Computed values

lanthanum cobalt oxyphosphide (LaCoPO) (P4/nmm) by GGA-PBEsol → spin-resolved λtr for the minority channel 0.15